Computed values

Crystal; Symmetry; Theory; Result
Er2Ni2Sn; P4/mbm; r²SCAN; "real part of the dielectric constant at a wavelength of 633 nm -2.3; ε″(633 nm) 19"
PdCu6Au; P-6m2; r²SCAN; "real part of the dielectric constant at a wavelength of 633 nm -12; ε″(633 nm) 14"
La4IrSe3; #65; r²SCAN+rVV10; "real part of the dielectric constant at a wavelength of 633 nm 4.9; ε″(633 nm) 3.8"
Zr5PtSb3; P63/mcm; r²SCAN; "real part of the dielectric constant at a wavelength of 633 nm -0.35; ε″(633 nm) 20"
SrPt2Al5; #71; r²SCAN; "real part of the dielectric constant at a wavelength of 633 nm -3.6; ε″(633 nm) 15"
Mg2NiGe2; #12; r²SCAN; "real part of the dielectric constant at a wavelength of 633 nm 5.4; ε″(633 nm) 19"
BaAu2Al3; Cmcm; r²SCAN; "real part of the dielectric constant at a wavelength of 633 nm -1.8; ε″(633 nm) 29"
ScZr2Rh; #99; r²SCAN; "real part of the dielectric constant at a wavelength of 633 nm -4.1; ε″(633 nm) 21"
CoRu2Al3; #123; r²SCAN; "real part of the dielectric constant at a wavelength of 633 nm -2.0; ε″(633 nm) 10"
Fe4CoSiB2; #140; r²SCAN; ε″(633 nm) 18
BaBiO3; #74; r²SCAN; "real part of the dielectric constant at a wavelength of 633 nm 2.1; ε″(633 nm) 0.24"
LaCu3Ga2; #194; r²SCAN; "real part of the dielectric constant at a wavelength of 633 nm -4.0; ε″(633 nm) 18"
ZnGa5Al; #123; r²SCAN; "real part of the dielectric constant at a wavelength of 633 nm -58; ε″(633 nm) 36"
Tc2C; #194; r²SCAN; "real part of the dielectric constant at a wavelength of 633 nm 30; ε″(633 nm) 21"
Mo2Co; I4/mcm; r²SCAN; "real part of the dielectric constant at a wavelength of 633 nm 3.9; ε″(633 nm) 37"
Cu5InSi; #123; r²SCAN; "real part of the dielectric constant at a wavelength of 633 nm -9.7; ε″(633 nm) 8.1"
La2Pt4Ga3Bi; #115; r²SCAN; "real part of the dielectric constant at a wavelength of 633 nm -7.9; ε″(633 nm) 14"
MnCoIrGa; F-43m; r²SCAN; "real part of the dielectric constant at a wavelength of 633 nm 12; ε″(633 nm) 23"
Ag2Ga3; Fdd2; r²SCAN; "real part of the dielectric constant at a wavelength of 633 nm -25; ε″(633 nm) 28"
Ca3Au2Pb3; #189; r²SCAN; "real part of the dielectric constant at a wavelength of 633 nm -13; ε″(633 nm) 16"
SrAu2Zn2In; #164; r²SCAN; "real part of the dielectric constant at a wavelength of 633 nm -5.5; ε″(633 nm) 19"
Mg6PtSn2; #71; r²SCAN; "real part of the dielectric constant at a wavelength of 633 nm -3.5; ε″(633 nm) 9.6"
ScIr2Si4; #62; r²SCAN; "real part of the dielectric constant at a wavelength of 633 nm 10; ε″(633 nm) 13"
Mo2RhPt5; Amm2; r²SCAN; "real part of the dielectric constant at a wavelength of 633 nm 3.3; ε″(633 nm) 39"